At the DFT (r2SCAN) level, Ag3As (Pmmn) shows a conventional cell volume (8 atoms) of 142.3 Å³.
According to DFT (r2SCAN), KYS2 (R-3m) has a unit cell volume (hexagonal axes) of 310.6 Å³, a number of atoms in the cell of 12 and a volume per atom of 25.88 Å³.
At the DFT (r2SCAN) level, Zr3Si2As4 (P4/nmm) shows a unit cell volume of 333.5 Å³ and a number of formula units Z of 2.
At the DFT (LDA) level, GeTe2 (P21/c) shows a cell volume (12 atoms) of 355.1 Å³.
According to hybrid DFT (HSE06), Sr2ZnNi3Si4N2 (C222) has a unit cell volume (24 atoms) of 359.5 Å³.
According to DFT (PBE), B2 TiCo (Pm-3m) has a cell volume (Z = 1) of 26.49 Å³.
At the DFT (r2SCAN) level, AgAlSiTe4 (I-4) shows a unit cell volume of 435.4 Å³ and a number of atoms in the cell of 14.
According to r2SCAN+rVV10, Y5Rh2Pt2 (Pnma) has a cell volume V (Z = 4) of 805.3 Å³.
At the Stillinger-Weber (force field) level, HgZn3S3Se (P3m1) shows a volume of the conventional unit cell of 175.2 Å³ and a number of formula units Z of 1.
According to DFT (PBE), zinc-blende GaAs (F-43m) has a unit cell volume of 191.9 Å³ and a number of formula units Z of 4.
According to r2SCAN+rVV10, C7H9NO2S (P1) has a cell volume V of 374.8 Å³ and a number of atoms in the cell of 40.
At the r2SCAN+D3(BJ) level, AuClF (C2/c) shows a conventional cell volume (Z = 4) of 234.8 Å³.
According to r2SCAN+D3(BJ), C6Cl2Sb2S4 (P21/c) has a cell volume V of 631.4 Å³ and a number of formula units Z of 2.
At the DFT (LDA) level, TiFeCuIn (F-43m) (remark: not the ground state) shows a cell volume (16 atoms) of 218.8 Å³.
According to PET-OMat-S (machine-learned potential), Mg3CuN (Pm-3m) has a unit cell volume of 75.99 Å³ and a number of formula units Z of 1.
At the rev-vdW-DF2 level, ordered W0.25Mo0.75Se2 (Pmm2) shows a cell volume of 246.3 Å³ and a number of atoms in the cell of 12.